We ran r2SCAN+SOC on Ta4ZrVN6 (P-6) and found that its cell volume is 135.2 Å³ and its number of atoms in the cell is 12.

When ScZr<sub>4</sub>Se<sub>8</sub> (No. 166) is calculated with DFT (r2SCAN), the cell volume (hexagonal axes, Z = 3) is 941.5 Å³ and the volume per atom is 24.14 Å³.